Computed values

[r2SCANh] YIn(BO3)2 (R-3): magnetic moment = 0.00 μB per formula unit
[rev-vdW-DF2] Heusler Ni₂MnSn (Fm3̄m, no. 225): magnetic moment = 4.02 μB per formula unit
[r2SCAN+rVV10] hexagonal Sm₁₂Ni₂₇Sb₂₀ (P6̄, no. 174) (remark: 4f moments left out): magnetic moment = 0.00 μB per formula unit
[r²SCAN] tetragonal TaVCo₂ (P4/mmm, no. 123): magnetic moment = 3.85 μB per formula unit
[r2SCAN+U] triclinic MnTi₇Si₈O₂₈ (P1, no. 1): magnetic moment = 0.00 μB per formula unit
[r2SCAN+U] trirutile-type lithium hexafluoromolybdate(IV) (remark: the magnetic order is undecided): magnetic moment = 2.00 μB per formula unit
[PBE] orthorhombic Li₄MoFe₃P₄ (Amm2, no. 38) (remark: another spin order may be lower): magnetic moment = 2.84 μB per formula unit
[HSE06+D3] orthorhombic Mn₃HTe₂Br (P222₁, no. 17): magnetic moment = 0.00 μB per formula unit
[r2SCAN+rVV10] tetragonal PbGeO₄ (I4₁/a, no. 88): magnetic moment = 0.00 μB per formula unit
[r²SCAN] orthorhombic CaCO₃ (calcium carbonate) (Ama2, no. 40): magnetic moment = 0.00 μB per formula unit
[r2SCAN+rVV10] tetragonal Cr₃NbN₄ (P4/mmm, no. 123) (remark: another spin order may be lower): magnetic moment = 8.19 μB per formula unit
[r2SCAN+rVV10] hexagonal La₃BiN (P6₃/mmc, no. 194): magnetic moment = 0.55 μB per formula unit